First-principles data

[SevenNet-0 (machine-learned potential)] tetragonal Zr-In compound ZrIn3 (I4/mmm): cell volume V = 182.8 Å³, number of atoms in the cell = 8, volume per atom = 22.85 Å³
[r2SCANh] Cu2ZnSnS4 (I-42m): cell volume V (16 atoms) = 317.0 Å³
[PBEsol] HfRhSi (P-62m): cell volume V = 138.1 Å³, number of formula units Z = 3
[r2SCANh+SOC] monoclinic SbSO3F (P21/m): cell volume V = 200.3 Å³, number of formula units Z = 2, volume per atom = 16.70 Å³
[r²SCAN] orthorhombic Y-Zr compound YZr2 (Cmcm): cell volume V = 314.6 Å³, number of formula units Z = 4
[r²SCAN] monoclinic Cd4OSe2S (Pc): cell volume V (Z = 2) = 390.2 Å³
[MACE-MPA-0 (machine-learned potential)] rhombohedral Mg-Hf-Pt compound Mg2Hf2Pt3 (R-3m): cell volume V (hexagonal axes) = 403.5 Å³, number of atoms in the cell = 21, volume per atom = 19.21 Å³
[r²SCAN] cubic Li-Mg-Sn compound Li2MgSn (F-43m): cell volume V = 308.4 Å³, number of formula units Z = 4, volume per atom = 19.27 Å³
[HSE06] Hf3GeO8 (I-42m): cell volume V = 259.0 Å³, number of formula units Z = 2
[r2SCAN+rVV10] trigonal rubidium potassium scandium telluride RbK2Sc9Te12 (P-31m): cell volume V (24 atoms) = 698.4 Å³, volume per atom = 29.10 Å³
[PET-MAD-S 1.6 (machine-learned potential)] tetragonal Ga6PAs5 (P-4m2): cell volume V (12 atoms) = 268.4 Å³, volume per atom = 22.37 Å³
[PBEsol] rhombohedral Co-Cu compound CoCu (R-3m): cell volume V (hexagonal axes) = 65.68 Å³, number of formula units Z = 3, volume per atom = 10.95 Å³
[SevenNet-l3i5 (machine-learned potential)] Sc3SbO3 (C2/m): cell volume V = 447.1 Å³, number of formula units Z = 4, volume per atom = 15.97 Å³
[r²SCAN] AuInTeSe (P1): cell volume V (Z = 2) = 239.4 Å³
[r²SCAN] orthorhombic calcium cobalt oxide Ca2Co2O5 (Ima2): cell volume V = 423.0 Å³, number of atoms in the cell = 36
[r²SCAN] KZnVO4 (I-4): cell volume V (14 atoms) = 249.2 Å³